Simulation summary

Formula	Symmetry	Method	Remark	Adsorption energy of CO by HSE06 [eV]
TlBaAg2Te4(001)	I4mm, tetragonal	the study of adsorption in HSE06 (starting from r²SCAN's structures)	on one of two sides that nearly tie	-0.01